Simulation summary

crystal & symmetry & system & functional & mean atomic volume [Å³/atom] \\
\hline
CaFe6Ge6 & P6/mmm & - & r2SCAN meta-GGA & 14 \\
Cd5S4Se & Cm & - & PET-OMat-S (machine-learned potential) & 27 \\
TiCrSi2 & Pbam & - & r2SCAN meta-GGA & 13 \\
Au4S & Cmme & - & r²SCAN+rVV10 & 21 \\
Sc2Ti2O7 & Fd-3m & under 8 GPa & r2SCAN meta-GGA & 10 \\
KTlCo2Cl6 & C2/c & - & r²SCAN+U+rVV10 & 28 \\
Ca3AuSn3 & C2/m & - & r2SCAN meta-GGA & 28 \\
ReFeNi2 & C2/m & - & r2SCAN meta-GGA & 12 \\
SrLaHf2N4 & R-3m & - & r2SCAN meta-GGA & 14 \\
La2Ta2O7I2 & P42/m & - & r2SCAN meta-GGA & 18 \\
CaPdIn2 & Cmcm & - & DFT (PBEsol) & 22 \\
BeTe & P-3m1 & - & DFT-LDA & 22 \\